Computed values

r2SCAN meta-GGA run on Fe2Co3Ni2 (C2/m) finished: E above hull = 101 meV/atom, E_coh per atom = 4.72 eV per atom, total density of states (TDOS) at E_F = 0.71 per eV per atom, bare Sommerfeld coefficient = 11.69 mJ/(mol K²), crystallographic density D_x = 8.73 g/cm³